CsAu2Zn (R-3m) by r2SCAN, from the optical spectrum => Drude plasma frequency 4.71 eV
CaLaV2O6 (Imm2), double counting: following, kelvin: 600 by PBEsol+DMFT at 600 K => proportion of states on the magnetic ions at the poorer edge of the DMFT band gap, defined as 0 if the gap is absent or set by a broad band 0.0 %
lanthanum magnesium titanate (La2MgTiO6) (P2_1/m) by DFT-PBEsol => electronic part of the relative permittivity (εel) 5.35, minimum optical phonon frequency at q = 0 87 cm⁻¹, top of the phonon spectrum at Γ with the LO–TO correction applied 708 cm⁻¹
CeNi2Sn2 (P4/nmm) by DFT-r2SCAN => max. atomic moment 0.96 μ_B, μ_0M_s 0.00 T, absolute spin polarisation at the Fermi level 0.0 %, min(E_non-FM) − EFM -9 meV per magnetic atom